DFT results

BaLa2ZnS5 (I4/mcm, tetragonal), Y atom occupying a Ba lattice site (Y_Ba) by DD-RSH-CAM → (0/1+) charge transition level above the VBM 2.61 eV, (0/1+) charge transition level below the CBM 0.02 eV